Formula & Method & Result \\
\hline
film of Ni(110) (Fm-3m) on MoTe2(0001) (P6_3/mmc) & r2SCAN+rVV10 & minimum interfacial distance 2.38 angstrom; interface dipole barrier -0.03 eV \\
film of TaGe2(0001) (P6_222) on As2O5(101) (P2_12_12_1) & r2SCAN+rVV10 & minimum interfacial distance 1.86 angstrom; interface dipole barrier -1.17 eV \\
film of Hf3Ge(100) (P4_2/n) on ZnO(11-20) (P6_3mc) & r2SCAN+rVV10 & minimum interfacial distance 1.95 angstrom; interface dipole barrier -1.01 eV \\
film of Ta2Se(001) (P4/nmm) on Ba2ZrO4(001) (I4/mmm) & r2SCAN+rVV10 & minimum interfacial distance 3.12 angstrom; interface dipole barrier 0.473 eV \\
film of NbB(010) (Cmcm) on CdS(10-10) (P6_3mc) & r2SCAN+rVV10 & minimum interfacial distance 2.46 angstrom; interface dipole barrier -0.28 eV \\
film of Sr2SnS4(010) (Ama2) on C(110) (Fd-3m) & r2SCAN+rVV10 & minimum interfacial distance 1.90 angstrom \\
film of PrPt2(110) (Fd-3m) on Si(110) (Fd-3m) & r2SCAN+rVV10 & minimum interfacial distance 2.32 angstrom; interface dipole barrier -1.55 eV \\
film of YH2(111) (Fm-3m) on HfO2(101) (P4_2/nmc) & r2SCAN+rVV10 & minimum interfacial distance 2.09 angstrom; interface dipole barrier -0.543 eV \\
film of ZrB12(100) (Fm-3m) on SnO(001) (P4/nmm) & r2SCAN+rVV10 & minimum interfacial distance 2.41 angstrom; interface dipole barrier 1.01 eV \\
film of Ca3WO6(010) (P2_1/c) on BiAlO3(11-20) (R3c), fit 2 & r2SCAN+rVV10 & minimum interfacial distance 1.83 angstrom \\
I4/mmm TiAl3(101) on R3m GeTe(11-20) & r2SCAN+rVV10 & minimum interfacial distance 2.46 angstrom; interface dipole barrier 0.04 eV \\